Computed values

crystal & space group & case & measured & theory & remark & result \\
\hline
Sr6Bi2O11 & P1 & - & - & r²SCAN & without LO-TO splitting & maximum zone-center phonon frequency (no LO-TO splitting) 636 cm^-1 \\
La$_{2}$Ni$_{4}$ZnP$_{3}$ & P$\bar{4}$m2, No. 115 & - & - & r²SCAN & - & unscreened Drude plasma frequency ħω_p 3.48 eV; lowest principal unscreened plasma frequency 2.72 eV; lowest plasmon energy 15.61 eV; solar absorptance of an opaque sample 49 %; fraction of daylight transmitted by a 10-nm-thick film 33 %; spectral width of the hyperbolic regime 0.00 eV \\
Ba$_{3}$HfF$_{10}$ & Cmcm, No. 63 & holes & - & r²SCAN + SOC & The holes are so heavy that they may hop rather than move in bands, which the calculation assumes & Seebeck coefficient S at T = 300 K and doping concentration 1e+18 cm⁻³ 773 uV/K; Seebeck coefficient S at T = 300 K and doping concentration 1e+19 cm⁻³ 574 uV/K; Seebeck coefficient S at T = 300 K and doping concentration 1e+20 cm⁻³ 376 uV/K; Seebeck coefficient S at T = 300 K and doping concentration 1e+21 cm⁻³ 184 uV/K \\
DyZn$_{12}$ & I4/mmm, No. 139 & - & - & r²SCAN & - & imaginary part of the dielectric constant due to interband transitions at 0.5 eV 59; imaginary part of the dielectric constant due to interband transitions at 0.75 eV 53; imaginary part of the dielectric constant due to interband transitions at 1 eV 45; imaginary part of the dielectric constant due to interband transitions at 1.25 eV 32; imaginary part of the dielectric constant due to interband transitions at 1.5 eV 30; imaginary part of the dielectric constant due to interband transitions at 2 eV 35 \\
GdTmH$_{2}$Cl$_{4}$ & P$\bar{6}$m2, No. 187 & - & - & r²SCAN+rVV10 & - & ab-plane effective electron mass 38 m_0 \\
Ti$_{5}$Zn$_{2}$Sn & I4/mmm, No. 139 & - & - & r²SCAN & - & bare plasma frequency ω$_{pl}$ 3.14 eV; Fermi velocity v$_{F}$ (rms) 3.18 ×10⁵ m/s; resistivity–mean free path product (ρλ) 17.6 ×10⁻¹⁶ Ω m²; minimum plasma frequency 2.33 eV; ω$_{p}$,max 3.47 eV; product of bulk resistivity and mean free path (ρ$_{0λ}$) along the optimal axis 15.3 ×10⁻¹⁶ Ω m² \\
Y$_{2}$Ni$_{2}$Ag & Cmmm, No. 65 & - & - & r²SCAN & - & theoretical bandgap 0.0 eV \\
BaNi2Al3 & P6/mmm & (10-10) surface, no spin & - & r²SCAN & - & work function Φ 2.3 eV \\
Fm-3m Pt(100) on I4/mmm Sr3Ti2O7(001), fit 2 & - & - & - & r²SCAN+rVV10 & this method failed a lab check: work of separation & W$_{sep}$ 1.41 J/m2 \\
stannite Cu$_{2}$CdSiTe$_{4}$ & - & - & - & r²SCAN + SOC & The undoped crystal's own electrons and holes change the coefficient by 10 μV/K or more up to 10¹⁸ per cm³ at 600 K and up to 10¹⁹ at 900 K, and the second set's often at heavier doping and lower temperature too. Those values hang on the gap, and on giving electrons and holes the same relaxation time. r2SCAN usually makes a gap too narrow. HSE06 gives these bands a gap of 1.10 eV & a-axis Seebeck coefficient α$_{a}$ (undoped, T = 300 K) -390 uV/K; a-axis Seebeck coefficient α$_{a}$ (undoped, T = 600 K) -233 uV/K; a-axis Seebeck coefficient α$_{a}$ (undoped, T = 900 K) -166 uV/K; intrinsic S$_{cc}$(300 K) -166 uV/K; intrinsic S$_{cc}$(600 K) -93 uV/K; intrinsic S$_{cc}$(900 K) -56 uV/K \\
Cs$_{2}$MnO$_{4}$ & Cc, No. 9 & - & - & r²SCAN+U & - & electron band mass 12.00 m_0 \\
CaPd$_{15}$Bi$_{4}$ & P4/mmm, No. 123 & - & - & r²SCAN & - & Ca 3d partial density of states at the Fermi level per eV per Ca atom 0.062; Pd 4d partial density of states at the Fermi level per eV per Pd atom 0.32; Bi 6s partial density of states at the Fermi level per eV per Bi atom 0.036; Bi 6p partial density of states at the Fermi level per eV per Bi atom 0.63 \\
HfTaC$_{2}$ & I4$_{1}$/amd, No. 141 & - & Ta0.5Hf0.5C (alloy, rock salt, Fm-3m): density = 13.6 g/cm³ (X-ray diffraction) & r²SCAN & - & mass per unit volume 13.59 g/cm³; energy relative to competing phases 15 meV/atom; atomization energy per atom 8.30 eV per atom; total DOS at the Fermi energy 0.26 per eV per atom \\
Na$_{4}$Au$_{2}$BiAs & Amm2, No. 38 & - & - & r²SCAN & - & effective mass of holes in the a direction 0.10 m_0; m$_{h}$* along c 1.2 m_0; b-axis hole mass m$_{h}$,b 7.7 m_0 \\
Ag$_{3}$SnSe$_{4}$ & I$\bar{4}$2m, No. 121 & - & - & r²SCAN+rVV10 & - & bulk modulus B 55 GPa \\
SrIrGaAl3 & Pmma & - & - & r²SCAN & - & perceptual lightness L* 79; CIELAB a* -3; b* coordinate in CIELAB colour space -2; C* value in CIELAB color space 3 \\